Crystal & Symmetry & Functional & Result \\
\hline
gamma-CuBr & F-43m & vdW-DF-cx & cell volume V (Z = 4) 182.0 Å³ \\
Mg6SnPbNF & F-43m, no. 216 & HSE06 & unit-cell volume 702.9 Å³; number of atoms in the cell 40 \\
Ga3AlAs2Bi2 & Cmm2 & vdW-DF-cx & cell volume 436.7 Å³; number of atoms in the cell 16 \\
W2NbC2Si & Amm2, no. 38 & GGA-PBEsol & volume of the unit cell (12 atoms) 148.5 Å³ \\